{"formula": "HfTaCN", "sg": "P4/mmm, #123", "xc": "DFT-PBE", "unit cell volume (4 atoms) [Å³]": 46.07}
{"formula": "CaGa", "sg": "Cmcm", "xc": "DFT-PBEsol", "unit cell volume (Z = 4) [Å³]": 198.3}
{"formula": "LiPtGa2", "sg": "Fm-3m", "xc": "DFT (r2SCAN)", "unit cell volume [Å³]": 227.4, "number of atoms in the cell": 16}
{"formula": "layered lithium cobalt dioxide", "sg": "R3̄m, #166", "xc": "PET-MAD-S 1.6+D3(BJ) (machine-learned potential)", "unit cell volume (hexagonal axes) [Å³]": 94.47, "number of formula units Z": 3}
{"formula": "cristobalite-like GeSe2", "sg": "I-42d", "xc": "B3PW91", "unit cell volume (12 atoms) [Å³]": 349.2}
{"formula": "CaMgC₃", "sg": "Pmn2₁, #31", "xc": "r2SCAN+D3(BJ)-ATM", "unit cell volume [Å³]": 144.1, "number of formula units Z": 2}
{"formula": "ThZrTiO₆", "sg": "Cm, #8", "xc": "SG4", "unit cell volume (Z = 2) [Å³]": 245.0}
{"formula": "AlInGa₂O₆", "sg": "R3, #146", "xc": "DFT-PBEsol", "unit cell volume (hexagonal axes, 30 atoms) [Å³]": 302.2}
{"formula": "antiferrodistortive strontium titanium trioxide", "xc": "DFT (LDA)", "unit cell volume [Å³]": 229.0, "number of atoms in the cell": 20}
{"formula": "Al₄As₃P", "sg": "P4̄3m, #215", "xc": "GFN1-xTB (tight binding)", "unit cell volume [Å³]": 172.4, "number of formula units Z": 1, "volume per atom [Å³]": 21.55}
{"formula": "Ag₈Sn₃", "sg": "C2/m, #12", "xc": "DFT (r2SCAN)", "unit cell volume (22 atoms) [Å³]": 421.0}
{"formula": "smithsonite (ZnCO3)", "sg": "R-3c", "xc": "RPBE", "unit cell volume (hexagonal axes, 30 atoms) [Å³]": 306.6}